Simulation summary

Compound & Space group & Theory & Refractive index at 589 nm (along a) & Refractive index at 589 nm (along b) & Refractive index at 589 nm (along c) \\
\hline
orthorhombic YMgGaS4 & Imma, No. 74 & r2SCAN shifted to the HSE06 gap & 2.54 & 2.47 & 2.48 \\
orthorhombic C13H9MnNO5 & Imma, No. 74 & r2SCAN+rVV10 shifted to the HSE06 gap & 1.74 & 1.87 & 1.85 \\